According to r2SCAN, CdZnP4 (Pc) has a formation enthalpy of -0.25 eV atom⁻¹.
At the MS2 level, monoclinic Na₂Zn₃(SeO₃)₄ (C2/c, No. 15) shows a formation enthalpy of -1.22 eV atom⁻¹.
According to r2SCAN+U, orthorhombic Rb₂LiTiF₆ (Immm, No. 71) has a formation enthalpy of -3.38 eV atom⁻¹.
According to r2SCAN, rhombohedral Ca₂NCl (calcium nitride chloride) (R3̄m, No. 166) has a formation enthalpy of -1.83 eV atom⁻¹.
At the PET-OMAD-S (machine-learned potential) level, half-Heusler lanthanum platinum bismuthide shows a formation enthalpy of -1.02 eV atom⁻¹.
According to r2SCAN, tetragonal SrAgZnSi₂ (I4̄m2, No. 119) has a formation enthalpy of -0.34 eV atom⁻¹.
According to r2SCAN, Li4MgPt2In (P-4m2) has a formation enthalpy of -0.58 eV atom⁻¹.
According to r2SCAN, orthorhombic LiInO₂ (lithium indium oxide) (Pna2₁, No. 33) has a formation enthalpy of -1.87 eV atom⁻¹.
At the r2SCAN level, Ba2Mg(BO3)2 (R-3m) shows a formation enthalpy of -3.02 eV atom⁻¹.
At the r2SCAN level, orthorhombic La₃PdN (Pnma, No. 62) shows a formation enthalpy of -0.97 eV atom⁻¹.
According to r2SCAN, rhombohedral Sr₄Se₃S (R3̄m, No. 166) has a formation enthalpy of -2.39 eV atom⁻¹.
According to r2SCAN+rVV10, hexagonal KHgAs (P6₃/mmc, No. 194) has a formation enthalpy of -0.45 eV atom⁻¹.